AgCu$_4$ [I4/m]; PBEsol; unit cell volume: 124.4 Å³; number of atoms in the cell: 10; volume per atom: 12.44 Å³
Ta4BTe8 [Pbam]; r2SCAN; unit cell volume (26 atoms): 719.9 Å³
Rb$_4$Ce$_3$MnS$_8$ [R$\bar{3}$m]; r2SCAN+rVV10; unit cell volume (hexagonal axes): 1334 Å³; number of formula units Z: 3; volume per atom: 27.79 Å³
Ba3Mn2PuO9 [P-3m1]; r2SCAN+U; unit cell volume: 206.4 Å³; number of formula units Z: 1